DFT results

rutile-structured SnO$_2$ (100) covered by Pd (111) was studied in r2SCAN+rVV10 (remark: this method failed a lab check: a work of adhesion's change between two substrates), where its ideal work of separation (W$_{sep}$) equals 1.38 J/m², its work of adhesion (capped at twice the metal surface energy) equals 1.38 J/m² and its wetting angle θ equals 106 deg.
Within r2SCAN with HSE06 band edges, a Nb-for-Zr substitution in monoclinic zirconium oxide is found to have a transition level ε(0/-) measured from the VBM of 4.29 eV.
Within r2SCAN+rVV10, NiCoTe$_4$ [C2/m] is found to have a mean atoms-in-molecules (AIM) charge on Ni of 0.05 e, a mean atoms-in-molecules (AIM) charge on Co of 0.11 e and a mean atoms-in-molecules (AIM) charge on Te of -0.04 e.
Nb$_3$TeCl$_7$ [P$\bar{3}$m1] was studied in r2SCAN+SOC (remark: The undoped crystal's own electrons and holes change the coefficient by 10 μV/K or more up to 10¹⁸ per cm³ at 600 K and up to 10²⁰ at 900 K, and the second set's often at heavier doping and lower temperature too. Those values, of which some even have their sign reversed, hang on the gap, and on giving electrons and holes the same relaxation time. r2SCAN usually makes a gap too narrow. HSE06 gives these bands a gap of 1.57 eV; The holes are so heavy that they may hop rather than move in bands, which the calculation assumes), where its intrinsic S at 900 K equals -157 μV/K.
A (11$\bar{2}$0) slab of Ir$_2$Ge$_3$ [R$\bar{3}$c] was studied in r2SCAN, where its WF equals 4.65 eV.
Within the study of a defect (r2SCAN, against HSE06's band edges), interstitial N in BaMg$_2$O$_3$ [Immm] is found to have a defect formation energy at mid-gap under the most favorable growth conditions of 5.02 eV and a formation energy of the interstitial with the Fermi level at midgap, referenced to the pure element of 3.99 eV.
Within r2SCAN+rVV10, a cubic NbRuSb (110)/cuprite Cu$_2$O (110) junction is found to have a shortest distance across the interface of 2.08 Å.
C6H6CaCl2N2O [Pc] was studied in r2SCAN+rVV10, where its compression modulus equals 15 GPa.